First-principles data

Formula & Space group & System & Functional & Frequency below which heat is carried in 100 nm grains (50%) [cm-1] & Frequency below which heat is carried in 100 nm grains (90%) [cm-1] \\
\hline
Ca$_2$CuO$_2$Br$_2$ & I4/mmm & T = 300 K & r2SCAN+rVV10 & 84 & 304 \\
Ag$_2$Ga$_2$Te$_3$S & C2 & T = 300 K & r2SCAN+rVV10 & 35 & 90 \\
FePO$_4$ (iron phosphate) & Cmcm & T = 600 K & r2SCAN+U & 113 & 325 \\
double perovskite LiBa$_2$ReO$_6$ & - & T = 300 K & r²SCAN & 69 & 369 \\
PrBi$_2$O$_4$I & P4/mmm & T = 600 K & r²SCAN & 69 & 302 \\
MnCN2 & R-3m & at 600 K & r²SCAN & 109 & 241 \\
SrCa5O6 & C2/m & at 300 K & r²SCAN & 111 & 258 \\
SrGa2Se2S2 & Cccm & at 600 K & r2SCAN+rVV10 & 50 & 160 \\
Ca$_2$CuO$_2$F$_2$ & I4/mmm & T = 300 K & r²SCAN & 148 & 302 \\
CrSbSe$_4$ & C2/m & T = 300 K & r2SCAN+rVV10 & 64 & 115 \\
EuGa$_2$Si$_2$O$_8$ & P$\bar{3}$ & T = 600 K & r²SCAN & 55 & 273 \\
Cu$_2$SiTe$_2$Se & Cmc2$_1$ & T = 300 K & r²SCAN & 45 & 102 \\
LiSrAs & Pnma & at 300 K & r²SCAN & 67 & 124 \\
Bi$_2$Ge$_2$Te$_5$ & R3m & T = 600 K & r2SCAN+rVV10 & 37 & 83 \\
Sr7CaPd2O12 & R32 & at 600 K & r²SCAN & 70 & 191 \\
Y$_2$MoO$_5$ & Pnma & T = 300 K & r2SCAN+U & 97 & 226 \\